DFT results

RbAgPuCl$_5$ [C2/c, monoclinic]
functional: r2SCAN+U
plutonium site moment: 4.72 μ_B

Nb2RuB2 [Immm]
functional: r2SCAN meta-GGA
ruthenium site moment: 0.21 μ_B

CaY$_2$Au [Cmcm, orthorhombic]
functional: r2SCAN meta-GGA
calcium site moment: 0.09 μ_B
yttrium site moment: 0.13 μ_B

Li$_3$InPu$_3$S$_8$ [R$\bar{3}$m, rhombohedral]
functional: r2SCAN meta-GGA
plutonium site moment: 4.50 μ_B

Fe$_8$Co$_2$Zn [C2/m, monoclinic]
functional: r2SCAN meta-GGA
cobalt site moment: 1.98 μ_B
zinc site moment: -0.09 μ_B

Ni$_3$Pt [C2/m, monoclinic]
functional: r2SCAN meta-GGA
platinum site moment: 0.29 μ_B

RbMnICl6 [Cm]
functional: r2SCAN+U+rVV10
manganese site moment: 3.22 μ_B
iodine site moment: -0.06 μ_B

CeNiPuO$_6$ [P$\bar{3}$1c, trigonal]
functional: r2SCAN+U
cerium site moment: 0.09 μ_B
nickel site moment: 1.65 μ_B
plutonium site moment: 2.07 μ_B
oxygen site moment: -0.04 μ_B

YbF3 [Pnma]
functional: r2SCAN meta-GGA
ytterbium site moment: 0.98 μ_B

K$_3$Na$_2$HgF$_9$ [P$\bar{3}$m1, trigonal]
functional: r2SCAN meta-GGA
mercury site moment: 0.55 μ_B

CaMnCoGe$_2$ [I$\bar{4}$m2, tetragonal]
functional: r2SCAN meta-GGA
manganese site moment: 3.36 μ_B
cobalt site moment: -1.15 μ_B
germanium site moment: -0.06 μ_B

RhPt6Al [P4/mmm]
functional: r2SCAN meta-GGA
rhodium site moment: 1.00 μ_B